Computed values

Compound  Space group  System  Functional  Remark  Result
RbRe3Br10  C2/m, #12  -  r2SCAN+rVV10  -  electron mass (at 4° from the normal to the bc plane) 7.2 m_e; electron mass (along b) 14 m_e
BaCuBiS3  P2_1/m, #11  -  r2SCAN meta-GGA  -  energy of formation -1.1 eV per atom
C12H8CdN8S2  P-1, #2  -  r2SCAN+rVV10  -  bulk over shear modulus 1.83; longitudinal sound speed 3.82 km/s; transverse sound speed 2.15 km/s; mean sound speed 2.39 km/s; Debye temperature 315 K; minimum lattice thermal conductivity 0.89 W/(m K)
UP2S7  Fddd, #70  absolute temperature 600 K  r2SCAN+rVV10  -  lattice thermal conductivity within one 100 nm grain (a) 0.40 W/(m K); lattice thermal conductivity within one 100 nm grain (b) 0.58 W/(m K); lattice thermal conductivity within one 100 nm grain (c) 0.79 W/(m K)
BiZn2VO6  P-1, #2  O vacancy (Vac_O), Wyckoff position 2i (0.44, 0.62, 0.19)  r2SCAN with HSE06 band edges  -  emission width at 300 K (hole capture at charge +1) 0.70 eV
USbTe  P4/nmm  -  r2SCAN+rVV10  -  plasma frequency 3.68 eV; rms Fermi velocity 4.93 ×10⁵ m/s; resistivity times mean free path 30.1 ×10⁻¹⁶ Ω m²; lowest plasma frequency 0.55 eV; highest plasma frequency 4.49 eV; resistivity times mean free path along best axis 20.9 ×10⁻¹⁶ Ω m²
Ca8Au2Al  C2/m, #12  -  r2SCAN meta-GGA  -  colour CIELAB (L*) 84; colour CIELAB (a*) -2; colour CIELAB (b*) 4; colour CIELAB (C*) 4
H2CdF4  C2/m  at 2.5 GPa  DFT (PBEsol)  -  longest distance from Cd to its first shell of neighbours 2.340 Å; change in volume -5.847 %
Cs4I3Cl  Cmmm, #65  -  r2SCAN+rVV10  -  nearest neighbours (Cs–Cl) 3.58 Å; nearest neighbours (Cs–I) 3.75 Å
Sr2CaP2  Cmc21  electrons  r2SCAN with spin–orbit coupling  -  Seebeck coefficient at 600 K (doping 1e+18 per cm³) -511 μV/K; Seebeck coefficient at 600 K (doping 1e+19 per cm³) -316 μV/K; Seebeck coefficient at 600 K (doping 1e+20 per cm³) -150 μV/K; Seebeck coefficient at 600 K (doping 1e+21 per cm³) -79 μV/K
LaRhIrSnP  P4/nmm, #129  -  r2SCAN meta-GGA  -  energy of formation -1.0 eV per atom
Mo3Te4 (11-20) on Sb2Se3 (100)  -  -  r2SCAN+rVV10  -  shortest distance across 2.81 Å; interface dipole 0.471 eV
Y2FeCrO6  P2_1/c, #14  absolute temperature 300 K  r2SCAN+U  -  frequency below which heat is carried (50%) 68 cm-1; frequency below which heat is carried (90%) 215 cm-1
Ir2PtNiSi4  Amm2  on the lattice of Co2PtNiSi4  DFT (PBEsol)  -  density of states within about 0.2 eV of the Fermi level 0.319 states/eV per atom
pyrochlore scandium pyrogermanate  -  -  r2SCAN+rVV10  -  density 5.23 g/cm³; energy above competing phases -27 meV/atom; cohesive energy 6.17 eV/atom
Ni2TiGa  P6_3/mmc, #194  -  r2SCAN meta-GGA  -  electrons per atom (filled shells, Ni 3d) 8.8; band centre from the Fermi level (filled shells, Ni 3d) -2.17 eV; electrons per atom (filled shells, Ti 3d) 2.8; band centre from the Fermi level (filled shells, Ti 3d) -1.98 eV; electrons per atom (filled shells, Ga 4s) 1.3; band centre from the Fermi level (filled shells, Ga 4s) -7.25 eV
6H-BaTcO3  -  absolute temperature 600 K  r2SCAN meta-GGA  -  lattice thermal conductivity (a) 2.9 W/(m K); lattice thermal conductivity (b) 2.9 W/(m K); lattice thermal conductivity (c) 2.6 W/(m K)
Ba2PtCuSb2  P-6m2, #187  neutral Cu vacancy (V_Cu), supercell of 24 atoms  HSE06 hybrid DFT  -  density of states within about 0.4 eV of the Fermi level 0.361 states/eV per atom
InGaAl3As5  R3m, #160  -  r2SCAN meta-GGA  without LO-TO splitting  top optical phonon 384 cm⁻¹
C9H7FO2S  P-1, #2  -  r2SCAN+rVV10 shifted to the HSE06 gap  -  refractive index at 589 nm (at 26° from b) 1.55; refractive index at 589 nm (at 58° from c) 1.79; refractive index at 589 nm (at 34° from c) 2.00
CsGa(SeO4)2  P-3, #147  -  r2SCAN meta-GGA  -  volume 16 Å³ per atom
Au6CuIn3  R-3  Ga substituting for Au (next to 5 Au, 1 Cu and 5 In), 1 in 24  DFT (PBEsol)  -  density of states within about 0.4 eV of the Fermi level 0.309 states/eV per atom
Zr2SSeTe2  P3m1  -  rVV10  without LO-TO splitting  top optical phonon 292 cm⁻¹
BaAu6Al  P4/mmm  -  r2SCAN meta-GGA  -  volume 22 Å³ per atom